DFT results

Calculations on AsPO4 in Pnma with r2SCAN+D4 yield a cell volume V (Z = 4) of 300.7 Å³.
Calculations on NiLa2N2 in I4/mmm with r2SCAN yield a cell volume V of 170.3 Å³ and a number of atoms in the cell of 10.
With SevenNet-l3i5 (machine-learned potential), we obtain for PdCa2O4 in Cmmm a cell volume V of 207.7 Å³ and a number of formula units Z of 2.
Calculations on CoSi in C2/m with PET-OMAD-S (machine-learned potential) yield a cell volume V (Z = 8) of 183.0 Å³.
Calculations on AlPd5 in Pmmn with OFR2 yield a cell volume V (Z = 2) of 172.6 Å³.
Calculations on S3O7 in P1 with r2SCAN yield a cell volume V (Z = 1) of 171.1 Å³ and a volume per atom of 17.11 Å³.
Calculations on Al10Pt2WMoNb2 in Fmm2 with PBEsol yield a cell volume V (64 atoms) of 970.9 Å³.
Calculations on Zn4IrCu in I4/mmm with rev-vdW-DF2 yield a cell volume V of 199.6 Å³, a number of atoms in the cell of 12 and a volume per atom of 16.63 Å³.
With r2SCAN+D4, we obtain for BeCaO4 in P21/c a cell volume V of 111.9 Å³ and a number of formula units Z of 2.
Calculations on LuFBr2 in Immm with SevenNet-l3i5+D3(BJ) (machine-learned potential) yield a cell volume V of 216.4 Å³ and a number of formula units Z of 2.
Calculations on MoLi2Ag2O4 in C2/m with r2SCAN yield a cell volume V of 218.2 Å³ and a number of atoms in the cell of 18.
Calculations on Eu2Pd2Ag in C2/c with PBEsol yield a cell volume V (20 atoms) of 437.9 Å³.
With PBEsol, we obtain for C13P2 in R-3m a cell volume V (hexagonal axes) of 319.2 Å³ and a number of atoms in the cell of 45.
Calculations on PtSbTe in Pmn21 with vdW-DF-cx yield a cell volume V (Z = 2) of 151.0 Å³.
Calculations on Al2Pd9Nb in P4/mmm with r2SCAN yield a cell volume V (Z = 1) of 177.2 Å³ and a volume per atom of 14.77 Å³.
With r2SCAN, we obtain for InAg6La2 in P-3m1 a cell volume V (9 atoms) of 204.1 Å³.